DFT results

Formula & Space group & Method & Remark & Result \\
\hline
La$_4$AgO$_7$ & #12 & r2SCAN & has imaginary modes & softest phonon mode frequency (negative if unstable) -75 1/cm \\
Cu$_2$AuPSe$_4$ & #121 & r2SCAN & has imaginary modes & softest phonon mode frequency (negative if unstable) -14 1/cm \\
SrLaAuTeSe$_2$ & #63 & r2SCAN+rVV10 & has imaginary modes & softest phonon mode frequency (negative if unstable) -18 1/cm; largest phonon frequency in the Brillouin zone 189 1/cm; highest Γ-point LO phonon wavenumber 189 1/cm \\
MoFeO₄F & P4/nmm, no. 129 & r2SCAN+U & has imaginary modes & softest phonon mode frequency (negative if unstable) -66 1/cm; largest phonon frequency in the Brillouin zone 986 1/cm \\
BaPbO$_3$ & #74 & r2SCAN & has imaginary modes & softest phonon mode frequency (negative if unstable) -33 1/cm \\
Cd4Al6MoO16 & I-43m & r2SCAN & has imaginary modes & softest phonon mode frequency (negative if unstable) -34 1/cm; largest phonon frequency in the Brillouin zone 965 1/cm \\
TiMo$_3$N$_4$ & #221 & r2SCAN & has imaginary modes & softest phonon mode frequency (negative if unstable) -298 1/cm; largest phonon frequency in the Brillouin zone 601 1/cm \\
Sr$_2$MgMoN$_4$ & #59 & r2SCAN & has imaginary modes & softest phonon mode frequency (negative if unstable) -44 1/cm; largest phonon frequency in the Brillouin zone 939 1/cm; highest Γ-point LO phonon wavenumber 939 1/cm \\
HfTi2O6 & C2/m & r2SCAN & has imaginary modes & softest phonon mode frequency (negative if unstable) -145 1/cm; largest phonon frequency in the Brillouin zone 888 1/cm; highest Γ-point LO phonon wavenumber 875 1/cm \\
Bi$_2$RuO$_6$ & #12 & r2SCAN & has imaginary modes & softest phonon mode frequency (negative if unstable) -60 1/cm \\
AuScS$_2$ & #160 & r2SCAN & has imaginary modes & softest phonon mode frequency (negative if unstable) -77 1/cm; largest phonon frequency in the Brillouin zone 412 1/cm; highest Γ-point LO phonon wavenumber 412 1/cm \\
MnTiWO$_6$ & #163 & r2SCAN+U & has imaginary modes & softest phonon mode frequency (negative if unstable) -86 1/cm; largest phonon frequency in the Brillouin zone 797 1/cm \\